mBEEF run on InAl3P2Sb2 in P-4m2 finished: volume = 26.0 Å³ per atom